orthorhombic Ta3UO10 in Fddd, #70
functional: r²SCAN+U
average electron effective mass: 26.00 mₑ

monoclinic CaAl2O4 (calcium monoaluminate) in P21/m, #11, H dopant on an O site (H_O) (site 3 of 4), on 1 of 16 sublattice sites
functional: DFT-LDA
remark: doubtful: it includes the strain energy of another functional's geometry
ΔE_sub: 8.00 eV

monoclinic NpKO4 in P21/c, #14
functional: r²SCAN
mean K Bader volume: 20.9 Å3
mean Np Bader volume: 13.8 Å3
mean O Bader volume: 16.9 Å3

Ca5LaAg6 in Cmmm
functional: r²SCAN
ħω_p: 4.15 eV
root-mean-square Fermi velocity: 4.77 ×10⁵ m/s
bulk resistivity × electron mean free path: 14.8 ×10⁻¹⁶ Ω m²
min. plasma freq.: 3.92 eV
largest principal plasma frequency: 4.40 eV
product of resistivity and electron mean free path along the most favourable axis: 12.9 ×10⁻¹⁶ Ω m²

tetragonal ZnMgCa4 in P4/mmm, #123
functional: r²SCAN
reflectance at 450 nm: 51 %
reflectance at 550 nm: 67 %
reflectance at 633 nm: 79 %
reflectance at 650 nm: 80 %

tetragonal AlInCu2Te4 in I-4, #82
functional: HSE
enthalpy of formation: -0.47 eV atom⁻¹

LiAlO2 in Pnma
functional: HSE
computed smallest direct gap: 8.28 eV

Y5Mo2O12 in C2/m, O 1s core level, reference: IrO2, in space group 136
functional: r²SCAN
ΔBE (initial-state contribution): -1.38 eV

tetragonal CuNiYSi2 in I-4m2, #119
functional: TM
enthalpy of formation: -0.80 eV atom⁻¹

YMnGa6 in P4/mmm
functional: r²SCAN
principal EFG component Vzz at the Y site: 5.65 ×10²¹ V/m²
asymmetry parameter η of the Y EFG tensor: 0.00
principal EFG component Vzz at the Mn site: -4.35 ×10²¹ V/m²
asymmetry parameter η of the Mn EFG tensor: 0.00
magnitude of e²qQ/h at the Mn site: 34.7 MHz
highest-frequency Mn NQR line: 10.4 MHz

SnBr2I2 in C2/c, at 4.5 GPa
functional: SevenNet-0+D3(BJ) (machine-learned potential)
wavenumber of the lowest-lying optical phonon at the Brillouin zone centre (negative if imaginary): 27.78 cm^-1

TiRu in Cmmm
functional: GGA-PBEsol
resistivity ρ at 300 K: 11.1 micro-ohm cm

triclinic In2Br5Cl in P1, #1
functional: SevenNet-l3i5+D3(BJ) (machine-learned potential)
bulk modulus B: 14 GPa

rhombohedral NiTe (nickel monotelluride) in R-3m, #166
functional: r²SCAN+rVV10
resistivity–mean free path product along the worst axis: 15.0 ×10⁻¹⁶ Ω m²

monoclinic AgGe2AsSe6 in C2/c, #15, evaluated at temperature T = 300 K
functional: r²SCAN+rVV10
median vg of heat-carrying phonons along the κ_max direction: 1.1 km s⁻¹
median phonon lifetime (heat-carrying modes, κ_max direction): 2.2 ps

orthorhombic KClO3 (Berthollet's salt) in Pnma, #62, (011) surface, outermost layer O, subsurface O and Cl
functional: r²SCAN
filled surface-state position with respect to the VB maximum: 0.15 eV
direction-averaged surface stress (tensile positive): 0.3 N/m